compound  space group  case  theory  remark  result
Sr3HfGe2O9  #164  point defect S_O (next to 1 Ge and 1 Hf), 1 in 27  SevenNet-0 (machine-learned potential)  -  substitutional energy 3.89 eV
NdVO4  I41/amd  holes  r2SCAN+SOC  -  thermopower at 600 K for a doping level of 1e+18 cm⁻³ 856 μV/K; thermopower at 600 K for a doping level of 1e+19 cm⁻³ 658 μV/K; thermopower at 600 K for a doping level of 1e+20 cm⁻³ 459 μV/K; thermopower at 600 K for a doping level of 1e+21 cm⁻³ 262 μV/K
sodium bismuth hafnium oxide NaBiHf2O6  #44  -1% uniaxial strain along [001]  HSE  -  calculated minimum vertical band gap 4.511 eV; energy relative to the unstrained structure 0.749 meV/atom; uniaxial stress (tension positive) -1.750 GPa
Zr2Ni2GaSb  I-42d  -  r²SCAN  -  Pugh's ductility index (B/G) 1.67; vl 5.69 km/s; transverse sound velocity 3.28 km/s; mean acoustic wave velocity 3.65 km/s; Debye temp. 414 K; amorphous limit of the lattice thermal conductivity 0.99 W/m·K
FeMnPtPd2Ni3  #6  at 1.5 GPa  HSE  doubtful: the cell isn't fully relaxed  magnetization M 1.39 μ_B/atom
TiMo2S5Se  #8  ultrathin sheet, 1 layer  HSE06+D3(BJ)  doubtful: this k-mesh is coarse for a metal  surface electron affinity χ 5.77 eV
hexagonal ReB2  -  -  vdW-DF-cx  -  formation energy per atom -0.44 eV atom⁻¹
calcium manganese niobium oxide Ca2MnNb2O8  #15  -  r2SCAN+U and HSE06  -  static dielectric constant ε0 18.3
MgMnP2O7  #5  -  GW (G0W0 from r2SCAN)  -  calculated band gap Eg 7.32 eV
barium tin germanide Ba2SnGe  #38  -  r²SCAN  -  volume per atom 36.6 Å^3/atom
La2PtGe3  P6/mmm  (20-21) surface  r²SCAN  -  E_surf 0.90 J/m2
Sn3SeS2  P-3m1  holes  r2SCAN+SOC  The undoped crystal's own electrons and holes change the coefficient by 10 μV/K or more up to 10¹⁹ per cm³ at 300 K, up to 10²⁰ at 600 K and up to 10²⁰ at 900 K, and the second set's often at heavier doping and lower temperature too. Those values, of which some even have their sign reversed, hang on the gap, and on giving electrons and holes the same relaxation time. r2SCAN usually makes a gap too narrow. HSE06 gives these bands a gap of 0.16 eV  largest ratio of power factor to scattering time at 600 K with a thermopower of at least 100 μV/K in magnitude 42 ×10¹⁰ W/(m K² s); largest ratio of power factor to scattering time at 900 K with a thermopower of at least 100 μV/K in magnitude 120 ×10¹⁰ W/(m K² s)
mercury gold telluride HgAu2Te2  #12  -  r2SCAN+rVV10  -  Au–Te nearest-neighbor distance 2.61 Å; Hg–Te nearest-neighbor distance 2.74 Å
potassium copper plutonium sulfide KCuPuS3  #63  -  HSE  -  calculated band gap Eg 1.30 eV
Cu3Co4O12  Im-3  -  r2SCAN+U  -  intraband plasma frequency 1.49 eV; root-mean-square Fermi velocity 1.12 ×10⁵ m/s; ρλ 26.9 ×10⁻¹⁶ Ω m²; spin polarization of the current -100 %
Mn-Ni-Al compound Mn2NiAl  #119  -  r²SCAN  -  interband part of Im ε(ω) at a photon energy of 0.5 eV 36; interband part of Im ε(ω) at a photon energy of 0.75 eV 30; interband part of Im ε(ω) at a photon energy of 1 eV 33; interband part of Im ε(ω) at a photon energy of 1.25 eV 29; interband part of Im ε(ω) at a photon energy of 1.5 eV 25; interband part of Im ε(ω) at a photon energy of 2 eV 22